First-principles data

CrSmTeO$_6$ (space group P-31c) by PBEsol+DMFT at 600 K (remark: 4f levels left out) → magnetic-ion contribution to the states at the poorer edge of the DMFT gap (0 if there is no gap or a wide band sets it) 69 %
cattierite (CoS$_2$), j: 0.44, double counting: fixed, bands: r2scan, kelvin: 600 by r²SCAN+DMFT at 600 K with J = 0.44 eV and a fixed double counting → magnetic-ion contribution to the states at the poorer edge of the DMFT gap (0 if there is no gap or a wide band sets it) 0.00 %
Ga$_5$Mn$_2$Nb (space group P4/mmm), double counting: fixed, bands: r2scan, kelvin: 600 by r²SCAN+DMFT at 600 K with a fixed double counting → magnetic-ion contribution to the states at the poorer edge of the DMFT gap (0 if there is no gap or a wide band sets it) 0.00 %
TaTi$_2$C$_3$ (space group Pnma) by PBEsol+DMFT at 600 K with a fixed double counting → magnetic-ion contribution to the states at the poorer edge of the DMFT gap (0 if there is no gap or a wide band sets it) 0.00 %
Ti$_2$ScN (space group Cmmm) by r²SCAN+DMFT at 600 K with a fixed double counting → magnetic-ion contribution to the states at the poorer edge of the DMFT gap (0 if there is no gap or a wide band sets it) 0.00 %
Mg5Rh6Sb (space group Immm) by PBEsol+DMFT at 600 K with a fixed double counting → magnetic-ion contribution to the states at the poorer edge of the DMFT gap (0 if there is no gap or a wide band sets it) 0.00 %
VNb$_{16}$TiCr$_2$O$_{14}$ (space group P4/mmm), j: 0.74, double counting: following, bands: pbesol, kelvin: 600 by PBEsol+DMFT at 600 K with J = 0.74 eV → magnetic-ion contribution to the states at the poorer edge of the DMFT gap (0 if there is no gap or a wide band sets it) 0.00 %
TiMn2 (space group R-3m) by PBEsol+DMFT at 600 K with a fixed double counting → magnetic-ion contribution to the states at the poorer edge of the DMFT gap (0 if there is no gap or a wide band sets it) 0.00 %